According to r²SCAN+rVV10, Ba(AsF6)2 [P1] has a CV,m at 50 K of 80 J/(mol K), a CV,m at 100 K of 142 J/(mol K), a CV,m at 200 K of 237 J/(mol K), a CV,m at 298 K of 291 J/(mol K), a CV,m at 600 K of 348 J/(mol K) and a CV,m at 1000 K of 364 J/(mol K).
According to r²SCAN, monoclinic W₂AgYO₈ [P2/c, no. 13] has a CV,m at 50 K of 53 J/(mol K), a CV,m at 100 K of 110 J/(mol K), a CV,m at 200 K of 186 J/(mol K), a CV,m at 298 K of 227 J/(mol K), a CV,m at 600 K of 275 J/(mol K) and a CV,m at 1000 K of 290 J/(mol K).
According to r²SCAN, alpha-silver antimony sulfide (AgSbS2) [C2/c, no. 15] has a CV,m at 50 K of 40.4 J/(mol K), a CV,m at 100 K of 65.2 J/(mol K), a CV,m at 200 K of 86.8 J/(mol K), a CV,m at 298 K of 93.2 J/(mol K), a CV,m at 600 K of 98.0 J/(mol K) and a CV,m at 1000 K of 99.2 J/(mol K).
At the r²SCAN level, orthorhombic Pd₃S [Cmcm, no. 63] shows a CV,m at 50 K of 34.0 J/(mol K), a CV,m at 100 K of 64.0 J/(mol K), a CV,m at 200 K of 86.4 J/(mol K), a CV,m at 298 K of 93.2 J/(mol K), a CV,m at 600 K of 98.0 J/(mol K) and a CV,m at 1000 K of 99.2 J/(mol K).
According to r²SCAN+U, triclinic Zn₂FeP₂O₈ [P-1, no. 2] has a CV,m at 50 K of 40 J/(mol K), a CV,m at 100 K of 99 J/(mol K), a CV,m at 200 K of 176 J/(mol K), a CV,m at 298 K of 221 J/(mol K), a CV,m at 600 K of 283 J/(mol K) and a CV,m at 1000 K of 308 J/(mol K).
According to r²SCAN, Sr4HfO6 [R-3c] has a CV,m at 50 K of 54 J/(mol K), a CV,m at 100 K of 124 J/(mol K), a CV,m at 200 K of 202 J/(mol K), a CV,m at 298 K of 235 J/(mol K), a CV,m at 600 K of 263 J/(mol K) and a CV,m at 1000 K of 271 J/(mol K).
At the r²SCAN level, Nb3Cr3C [Fd-3m] shows a CV,m at 50 K of 20.3 J/(mol K), a CV,m at 100 K of 74.9 J/(mol K), a CV,m at 200 K of 128.1 J/(mol K), a CV,m at 298 K of 148.4 J/(mol K), a CV,m at 600 K of 166.6 J/(mol K) and a CV,m at 1000 K of 171.5 J/(mol K).
At the r²SCAN+rVV10 level, monoclinic bis(hydrazine)manganese(II) chloride (MnN4H8Cl2) [C2/m, no. 12] shows a CV,m at 50 K of 42 J/(mol K), a CV,m at 100 K of 92 J/(mol K), a CV,m at 200 K of 144 J/(mol K), a CV,m at 298 K of 174 J/(mol K), a CV,m at 600 K of 238 J/(mol K) and a CV,m at 1000 K of 286 J/(mol K).
At the r²SCAN+rVV10 level, tetragonal lutetium oxyiodide (LuOI) [P4/nmm, no. 129] shows a CV,m at 50 K of 27.0 J/(mol K), a CV,m at 100 K of 43.2 J/(mol K), a CV,m at 200 K of 58.2 J/(mol K), a CV,m at 298 K of 65.4 J/(mol K), a CV,m at 600 K of 72.0 J/(mol K) and a CV,m at 1000 K of 73.8 J/(mol K).
At the r²SCAN+rVV10 level, tetragonal TlKCl₄ [I4₁/a, no. 88] shows a CV,m at 50 K of 70.8 J/(mol K), a CV,m at 100 K of 109.8 J/(mol K), a CV,m at 200 K of 135.6 J/(mol K), a CV,m at 298 K of 142.8 J/(mol K), a CV,m at 600 K of 148.2 J/(mol K) and a CV,m at 1000 K of 148.8 J/(mol K).
At the r²SCAN level, orthorhombic cesium octahydrotriborate (CsB3H8) [Cmcm, no. 63] shows a CV,m at 50 K of 42 J/(mol K), a CV,m at 100 K of 66 J/(mol K), a CV,m at 200 K of 92 J/(mol K), a CV,m at 298 K of 120 J/(mol K), a CV,m at 600 K of 188 J/(mol K) and a CV,m at 1000 K of 236 J/(mol K).
At the r²SCAN level, BaNb2O6 [C2/m] shows a CV,m at 50 K of 35.1 J/(mol K), a CV,m at 100 K of 81.9 J/(mol K), a CV,m at 200 K of 141.3 J/(mol K), a CV,m at 298 K of 172.8 J/(mol K), a CV,m at 600 K of 207.0 J/(mol K) and a CV,m at 1000 K of 217.8 J/(mol K).